According to PBEsol, Ga2 La2 Se3 Te1 (space group Pm, No. 6) has a GH of 38.99 GPa, an aggregate Young's modulus Y (VRH) of 97.00 GPa, a highest Γ-point phonon frequency of the simulation cell of 209.2 cm-1, a ΔH_mix relative to LaGaSe2 (Pmc21) and LaGaTe2 (Pmc21) of 1.258 meV per atom, a νH of 0.244 and an aggregate compressional wave velocity VP of 4.199 km s⁻¹.